| formula | symmetry | case | method | remark | result |
|---|---|---|---|---|---|
| HfPdNiAl | F-43m | - | LDA | - | electronic DOS in a window of about ±0.2 eV centered on the Fermi energy 0.644 states/eV per atom; Fermi-surface average of vF 4.196 10⁵ m/s |
| Cd2Ni3Si | R-3m | - | HSE06 | - | electronic DOS in a window of about ±0.2 eV centered on the Fermi energy 0.202 states/eV per atom; VRH shear modulus G 63.85 GPa; Young's modulus (Voigt–Reuss–Hill average) 166.8 GPa; elastic constant C11 214.5 GPa; elastic constant C12 94.34 GPa; elastic constant C13 97.46 GPa |
| Cs2SbF6 | Fm-3m | - | AM05 | doubtful: the average over energy may be far from the value at the Fermi level itself, and can even change the other way | electronic DOS in a window of about ±0.2 eV centered on the Fermi energy 0.516 states/eV per atom |
| Ti4Si2SnPb | P2/m | - | r²SCAN | - | electronic DOS in a window of about ±0.2 eV centered on the Fermi energy 0.630 states/eV per atom |
| ScAgCuIn | F-43m | (001)-plane biaxial strain: +1% | r²SCAN | - | electronic DOS in a window of about ±0.2 eV centered on the Fermi energy 0.361 states/eV per atom; Fermi-surface average of vF 6.225 10⁵ m/s; energy relative to the unstrained structure 1.045 meV atom⁻¹; avg. in-plane stress (+ = tension) 0.871 GPa |
| InBP2 | P3m1 | +1.5% biaxial strain in the (0001) plane | SCAN+rVV10 | - | electronic DOS in a window of about ±0.2 eV centered on the Fermi energy 0.068 states/eV per atom |
| V4PdSi5 | P4/mmm | - | vdW-DF-C09 | - | electronic DOS in a window of about ±0.2 eV centered on the Fermi energy 0.911 states/eV per atom |
| Fe2In3 | P-3m1 | ε_biax = +2% in the (0001) plane, all other strains zero | HSE06 | - | electronic DOS in a window of about ±0.2 eV centered on the Fermi energy 0.279 states/eV per atom; spin polarisation in the vicinity of the Fermi level -0.37 %; max. atomic spin moment ms 3.079 μB; energy relative to the unstrained structure 10.57 meV atom⁻¹; avg. in-plane stress (+ = tension) 2.456 GPa |